Formula & Symmetry & Case & Functional & Remark & Result \\
\hline
monoclinic SiGe2N4 & P2_1/m & - & GGA-PBEsol & - & harmonic mean of the directional hole effective masses 1.352 m_0 \\
rhombohedral CSbO3 & R-3m & - & MS-B86bl & doubtful & harmonic mean of the directional hole effective masses 1.037 m_0 \\
cubic Ag3SO4F & P-43m & under biaxial strain of -3.6% in the (001) plane & HLE17 & - & harmonic mean of the directional hole effective masses 1.560 m_0 \\
tetragonal BeCu2Br4 & I-42m & - & GGA-PBEsol & - & harmonic mean of the directional hole effective masses 1.039 m_0; isotropic shear modulus μ (Hill approximation) 13.49 GPa; isotropic Young's modulus in the Voigt–Reuss–Hill (VRH) scheme 35.12 GPa; single-crystal elastic constant C11 40.06 GPa; single-crystal elastic constant C12 18.82 GPa; single-crystal elastic constant C13 26.86 GPa \\
hexagonal KLuS2 & P6_3/mmc & - & TASK & - & harmonic mean of the directional hole effective masses 0.686 m_0 \\
rhombohedral K2CdSnI6 & R3 & - & MGGAC & - & harmonic mean of the directional hole effective masses 0.825 m_0 \\
brownmillerite Sr2In2O5 & Ima2 & -0.8% biaxial strain in the (100) plane & GGA-PBEsol & doubtful & harmonic mean of the directional hole effective masses 0.732 m_0 \\
monoclinic Cu2MnSiS3Te & Cm & - & r²SCAN & not the ground state; doubtful & harmonic mean of the directional hole effective masses 0.811 m_0 \\
orthorhombic Te3SeO8 & Ama2 & - & PBEsol+D3(BJ) & doubtful & harmonic mean of the directional hole effective masses 1.434 m_0 \\
SnHg3S4 & P-43m & -1% biaxial strain in the (001) plane & v2-sregTM & doubtful & harmonic mean of the directional hole effective masses 1.004 m_0 \\
cubic CH4 & I-43m & external pressure of 1 GPa & optB88-vdW & doubtful & harmonic mean of the directional hole effective masses 1.408 m_0 \\
Ba2SnPbO6 & C2/m & - & r²SCAN & doubtful & harmonic mean of the directional hole effective masses 1.735 m_0 \\